Simulation summary

Ga₅Ti₂ [P4/mbm] / r2SCAN / cell volume V (14 atoms) 230.3 Å³
cadmium chromium selenide spinel / r2SCAN0 / conventional cell volume 1256 Å³ / number of atoms in the cell 56
YRbP₄O₁₂ [C2/c] / r2SCAN+rVV10 / volume of the conventional unit cell 935.3 Å³ / number of formula units Z 4 / volume per atom 12.99 Å³
SnHgAg₂Se₂S₂ [C2] / BEEF-vdW / cell volume (Z = 2) 448.8 Å³
In₃Au₃Ni₃Pd [P3m1] / PET-OMat-S (machine-learned potential) / conventional cell volume (Z = 1) 178.0 Å³
TlRhF6 [R-3] / r2SCAN / unit cell volume (hexagonal axes) 324.5 Å³ / number of atoms in the cell 24 / volume per atom 13.52 Å³
Zn₆SeTe₅ [P4̄m2] / Stillinger-Weber (force field) / cell volume V (Z = 1) 328.9 Å³
GdNaCl₄ [P1̄] / r2SCAN+rVV10 / cell volume 297.7 Å³ / number of formula units Z 2
GaAu₂Zr [Fm3̄m] / PBEsol / unit-cell volume 284.2 Å³ / number of formula units Z 4
Bi₂VLu [P3m1] / r2SCAN+rVV10 / unit-cell volume (Z = 20) 2146 Å³
Cd2Zn2S3Se [R3m] / PET-MAD-S 1.6+D3(BJ) (machine-learned potential) / unit-cell volume (hexagonal axes) 548.0 Å³ / number of atoms in the cell 24 / volume per atom 22.84 Å³
InBPAs [P4̄m2] / PET-MAD-S 1.6 (machine-learned potential) / unit cell volume 151.5 Å³ / number of atoms in the cell 8 / volume per atom 18.93 Å³